Computed values

ferruccite (sodium tetrafluoroborate) (#63) | r2SCANh | conventional cell volume (Z = 4): 277.7 Å³ | volume per atom: 11.57 Å³
Y₃Mg₂Tl (#164) | DFT (LDA) | cell volume (6 atoms): 151.5 Å³ | volume per atom: 25.25 Å³
CaNd₂Te₈Se₂ (#115) | r2SCAN+D3 | volume of the unit cell: 395.7 Å³ | number of formula units Z: 1 | volume per atom: 30.44 Å³
BaPdAl₄ (#51) | DFT-r2SCAN | volume of the conventional unit cell: 263.8 Å³ | number of formula units Z: 2
silver tin diselenide (AgSnSe₂) (#166) | DFT-PBE | cell volume (hexagonal axes): 283.0 Å³ | number of atoms in the cell: 12
yttrium indium oxide (YInO₃) (#148) | HSE06+D3 | unit-cell volume (hexagonal axes, Z = 6): 398.1 Å³
TiRuCu2 (P4/mmm) | MACE-MPA-0 (machine-learned potential) | unit cell volume: 53.52 Å³ | number of atoms in the cell: 4
In₂Ga₄AlSb₇ (#160) | DFT-r2SCAN | cell volume (hexagonal axes): 1292 Å³ | number of atoms in the cell: 42
CdB2GeO6 (R-3) | SevenNet-0 (machine-learned potential) | cell volume V (hexagonal axes, Z = 3): 303.5 Å³
K5CoO4 (Pmn21) | PBE+U | unit cell volume (Z = 2): 400.6 Å³ | volume per atom: 20.03 Å³
AgGeP2 (I-42d) | DFT-PBEsol | volume of the conventional unit cell (Z = 4): 331.8 Å³ | volume per atom: 20.74 Å³
RuPtAgAl (F-43m) | DFT-r2SCAN | unit cell volume: 236.8 Å³ | number of formula units Z: 4 | volume per atom: 14.80 Å³
LiAuAl2Te4 (I-4) | DFT-r2SCAN | unit cell volume (16 atoms): 478.6 Å³
orthorhombic CaTiO3 (Pnma) | rigid-ion Morse (force field) | volume of the conventional unit cell (Z = 4): 224.7 Å³
TiSnTe₄ (#164) | PBE+D3(BJ) | cell volume V: 335.1 Å³ | number of formula units Z: 2
PbFeO₂ (#123) | DFT (LDA) | unit cell volume: 52.32 Å³ | number of atoms in the cell: 4
B2 MgAg (#221) | DFT (LDA) | unit cell volume: 33.88 Å³ | number of atoms in the cell: 2 | volume per atom: 16.94 Å³
KMg2Zn2P3 (R-3m) | r2SCAN+rVV10 | volume of the unit cell (hexagonal axes): 509.5 Å³ | number of atoms in the cell: 24
NiRh2O4 (Imma) | r2SCAN+U | cell volume V (28 atoms): 308.0 Å³ | volume per atom: 11.00 Å³
Sc₂SbS (#12) | PET-MAD-S 1.6 (machine-learned potential) | volume of the unit cell (Z = 2): 169.8 Å³
tetragonal PbTiO3 (P4mm) | SevenNet-l3i5+D3(BJ) (machine-learned potential) | unit cell volume: 64.56 Å³ | number of atoms in the cell: 5 | volume per atom: 12.91 Å³
In₂Al₃N₃P₂ (#160) | r2SCAN+SOC | unit cell volume (hexagonal axes): 479.2 Å³ | number of formula units Z: 3 | volume per atom: 15.97 Å³
Ti₃AlC (#221) | DFT-PBEsol | unit-cell volume: 71.02 Å³ | number of formula units Z: 1
RbKTl2BrCl3 (Pm) | PET-OMAD-S (machine-learned potential) | unit cell volume (8 atoms): 266.2 Å³ | volume per atom: 33.28 Å³
rock-salt SrO (Fm-3m) | DFT (LDA) | unit cell volume: 129.6 Å³ | number of formula units Z: 4
Ga₆P₂AsSb₃ (#6) | PET-MAD-S 1.6 (machine-learned potential) | cell volume: 297.9 Å³ | number of formula units Z: 1
Pb₄SnSeTe₄ (#107) | DFT-PBEsol | unit-cell volume (20 atoms): 639.9 Å³ | volume per atom: 31.99 Å³
NiMn₂Se₄ (#227) | DFT-r2SCAN | unit cell volume (56 atoms): 1122 Å³
Zr5Ti2N6H2 (R-3m) | DFT-r2SCAN | volume of the unit cell (hexagonal axes, 45 atoms): 484.2 Å³
A15 triniobium aluminide | SCAN | cell volume V (8 atoms): 137.9 Å³
NbOBrI (C2) | MACE-MPA-0+D3(BJ) (machine-learned potential) | volume of the unit cell: 412.7 Å³ | number of atoms in the cell: 16
LiAg₃Sr₄As₄ (#121) | DFT-r2SCAN | unit cell volume: 583.3 Å³ | number of atoms in the cell: 24